{"compound": "lithium holmium selenide (LiHoSe2)", "space_group": "R-3m", "method": "PBEsol", "remark": "other calculations of this phase find no net moment", "magnetic moment [μB per formula unit]": 3.99}
{"compound": "Ca-Mg-Mn-Ga compound CaMgMnGa2", "space_group": "P4/mmm", "method": "r²SCAN", "remark": "another spin order may be lower", "magnetic moment [μB per formula unit]": 1.16}